DFT results

Calculations on calcium cobalt iridium silicide (CaCoIrSi2) in I-4m2, no. 119 with r2SCAN yield an intraband plasma frequency Ω_p of 4.3 eV, a root-mean-square Fermi velocity of 0.62 ×10⁶ m/s, a logarithmic moment ω_ln of the Eliashberg function of 25 meV, a root-mean-square phonon energy ħω_2 weighted by electron–phonon coupling of 31 meV, an Eliashberg function moment 2∫ω α²F(ω) dω of 190 meV² and a phonon energy at which the cumulative electron-phonon coupling λ(ω) reaches half its total of 24 meV.
Calculations on hafnium telluride (HfTe3) in P21/m, no. 11 with PBEsol + spin-orbit coupling yield an intraband plasma frequency Ω_p of 3.8 eV, a root-mean-square Fermi velocity of 0.69 ×10⁶ m/s, a Fermi-level density of states g(E_F) summed over spin of 0.33 per eV per atom, an electron-phonon coupling strength of 0.38, a transport electron-phonon coupling constant of 0.48 and a median phonon energy weighted by α_tr²F(ω)/ω of 12 meV.
Calculations on the Ba-Rh-Sn compound BaRh2Sn2 in I4/mmm, no. 139 with PBEsol + spin-orbit coupling yield an intraband plasma frequency Ω_p of 3.4 eV, a root-mean-square Fermi velocity of 0.52 ×10⁶ m/s, a logarithmic moment ω_ln of the Eliashberg function of 9.2 meV, a root-mean-square phonon energy ħω_2 weighted by electron–phonon coupling of 12 meV, an Eliashberg function moment 2∫ω α²F(ω) dω of 42 meV² and a phonon energy at which the cumulative electron-phonon coupling λ(ω) reaches half its total of 8.3 meV.
With r2SCAN, we obtain for B19 MoIr in Pmma an intraband plasma frequency Ω_p of 7.0 eV, a root-mean-square Fermi velocity of 0.65 ×10⁶ m/s, a logarithmic moment ω_ln of the Eliashberg function of 20 meV, a root-mean-square phonon energy ħω_2 weighted by electron–phonon coupling of 21 meV, an Eliashberg function moment 2∫ω α²F(ω) dω of 240 meV² and a phonon energy at which the cumulative electron-phonon coupling λ(ω) reaches half its total of 21 meV.
Calculations on the Hf-Rh-Zn compound HfRh3Zn2 in P-3m1, no. 164 with r2SCAN yield an intraband plasma frequency Ω_p of 4.1 eV, a root-mean-square Fermi velocity of 0.55 ×10⁶ m/s, a logarithmic moment ω_ln of the Eliashberg function of 15 meV, a root-mean-square phonon energy ħω_2 weighted by electron–phonon coupling of 18 meV, an Eliashberg function moment 2∫ω α²F(ω) dω of 44 meV² and a phonon energy at which the cumulative electron-phonon coupling λ(ω) reaches half its total of 16 meV.